Simulation summary

compound, space group, functional, result
CoCuSn6, R-3, r²SCAN, unit cell volume (hexagonal axes) 553.7 Å³; number of formula units Z 3; volume per atom 23.07 Å³
Cd3O2S, Cc, r²SCAN, unit cell volume (Z = 4) 451.0 Å³